{"formula": "CuPdSrGe2", "sg": "I-4m2, No. 119", "case": "at a pressure of 16 GPa", "xc": "DFT-LDA", "density of states within about 0.2 eV of the Fermi energy [states/eV per atom]": 0.443}
{"formula": "Al3Au2", "sg": "P-3m1, No. 164", "xc": "DFT (PBEsol)", "density of states within about 0.2 eV of the Fermi energy [states/eV per atom]": 0.283, "stiffness matrix element C11 [GPa]": 167.2, "stiffness matrix element C12 [GPa]": 113.0, "stiffness matrix element C13 [GPa]": 76.31, "stiffness matrix element C33 [GPa]": 128.8, "stiffness matrix element C44 [GPa]": 15.75}
{"formula": "Ni5V(100) surface", "sg": "Cmmm, No. 65", "case": "5.2 Å slab", "xc": "r2SCAN+rVV10", "density of states within about 0.2 eV of the Fermi energy [states/eV per atom]": 1.201}
{"formula": "Zn2Ag2Y", "sg": "I4/mmm, No. 139", "case": "(110) in-plane biaxial strain of -1.2%", "xc": "r2SCAN+D3(BJ)-ATM+SOC", "density of states within about 0.2 eV of the Fermi energy [states/eV per atom]": 0.495}
{"formula": "GdAgGa2Al", "sg": "I-4m2", "xc": "LDA (VWN)", "density of states within about 0.2 eV of the Fermi energy [states/eV per atom]": 0.342, "spin polarization near EF [%]": -38.16, "highest spin magnetic moment among all atomic sites [μ_B]": 6.928}
{"formula": "TiP-type MoC", "case": "at a pressure of 4 GPa", "xc": "DFT-LDA", "density of states within about 0.2 eV of the Fermi energy [states/eV per atom]": 0.349}
{"formula": "SnRu2U2", "sg": "P4/mbm, No. 127", "xc": "mBEEF", "density of states within about 0.2 eV of the Fermi energy [states/eV per atom]": 1.496}
{"formula": "TiMoAl2", "sg": "Imm2", "case": "(010) surface, 12.6 Å film", "xc": "DFT-LDA", "density of states within about 0.2 eV of the Fermi energy [states/eV per atom]": 0.705}
{"formula": "Pt5TiP", "sg": "P4/mmm, No. 123", "case": "(001) in-plane biaxial strain of +2%", "xc": "r2SCAN meta-GGA", "density of states within about 0.2 eV of the Fermi energy [states/eV per atom]": 0.623, "half-trace of the in-plane stress tensor (compression negative) [GPa]": 5.840}
{"formula": "Sn8AuAg", "sg": "C222, No. 21", "case": "+2% biaxial strain in (100), no Poisson relaxation", "xc": "HSE06 hybrid DFT", "remark": "doubtful", "density of states within about 0.2 eV of the Fermi energy [states/eV per atom]": 0.420, "E_strain [meV per atom]": 7.405}
{"formula": "AlCu4Y", "sg": "F-43m, No. 216", "case": "at the lattice parameters of ScCu4Al", "xc": "DFT (PBEsol)", "density of states within about 0.2 eV of the Fermi energy [states/eV per atom]": 0.155, "Drude plasma energy ħω_p averaged over directions [eV]": 1.631, "orientationally averaged ρλ figure of merit [10⁻¹⁶ Ω m²]": 68.71}
{"formula": "In3Ni4Y2", "sg": "P-3m1, No. 164", "xc": "AM05", "density of states within about 0.2 eV of the Fermi energy [states/eV per atom]": 0.644}
{"formula": "MoNi3", "sg": "Pmmn", "case": "+2.4% biaxial strain in the (001) plane, other dimensions held", "xc": "HSEsol", "density of states within about 0.2 eV of the Fermi energy [states/eV per atom]": 0.462, "E_strain [meV per atom]": 23.48, "half-trace of the in-plane stress tensor (compression negative) [GPa]": 13.38}
{"formula": "ZrRuFeSn", "sg": "F-43m", "case": "on the lattice of ZrRuFeGe", "xc": "DFT (PBEsol)", "density of states within about 0.2 eV of the Fermi energy [states/eV per atom]": 0.131, "G_Hill [GPa]": 137.9, "polycrystalline Young's modulus (Hill) [GPa]": 359.4, "stiffness matrix element C11 [GPa]": 478.6, "stiffness matrix element C12 [GPa]": 217.4, "stiffness matrix element C44 [GPa]": 143.0}
{"formula": "Al5Cr2V2", "sg": "Immm, No. 71", "case": "(001) in-plane biaxial strain of +2%", "xc": "DFT-LDA", "remark": "doubtful", "density of states within about 0.2 eV of the Fermi energy [states/eV per atom]": 0.778, "spin polarization near EF [%]": -3.85, "highest spin magnetic moment among all atomic sites [μ_B]": 1.627}
{"formula": "AlInNb4C2", "sg": "P-6m2, No. 187", "case": "at the lattice parameters of V4InAlC2", "xc": "WC", "density of states within about 0.2 eV of the Fermi energy [states/eV per atom]": 0.359}